{"compound": "C3NbTi5", "space_group": "C2/m", "method": "r2SCAN", "weighted surface energy γ̄ (Wulff shape) [J/m^2]": 2.18, "equilibrium crystal shape (ECS) flatness": 1.01, "elongation of the Wulff shape": 1, "sphericity of the Wulff shape": 0.89, "E_f of a 5 nm nanoparticle [eV/atom]": -0.456}
{"compound": "Y3Zr", "space_group": "Pmm2", "method": "TPSS", "DOS within ~0.2 eV of E_F [states/eV per atom]": 1.706, "average v_F [10⁵ m/s]": 2.159}
{"compound": "Cs2Cd2PSb", "space_group": "P4mm", "method": "revTPSS", "DOS within ~0.4 eV of E_F [states/eV per atom]": 0.093}
{"compound": "Ag2CO3", "space_group": "P2_1/m", "system": "interstitial Li (Li_{i}), at the chemical potentials of the host's decomposition phases", "method": "r2SCAN with HSE06 band edges", "remark": "further charges may be stable", "defect formation enthalpy with the Fermi energy at midgap [eV]": 1.87}